Calculations on a (120)-oriented Mg2SnGeN4 surface (Pmn21) with r²SCAN yield a specific surface energy of 1.69 J/m2.

With r²SCAN, we obtain for Pd4Pt3Cu (C2/m) a V/N of 14.7 Å^3/atom.

Calculations on a random solid solution of BaxSr1−xCu2O2 (x = 0.75) (I41/amd) with r²SCAN yield a V/N of 16.0 Å^3/atom.

Calculations on Er_Al in w-AlN with r2SCAN with HSE06 band edges (remark: 4f levels left out) yield a donor level (0/+) above Ev of 0.44 eV and a donor level (0/+) below Ec of 5.16 eV.